{"formula": "tetragonal Nb2Ge3", "sg": "I4/mmm", "xc": "DFT (PBEsol)", "volume of the unit cell [Å³]": 160.9, "number of atoms in the cell": 10, "volume per atom [Å³]": 16.09}
{"formula": "Sr2LaO3", "sg": "I4/mmm", "xc": "r2SCAN meta-GGA", "volume of the conventional unit cell (156 atoms) [Å³]": 2672}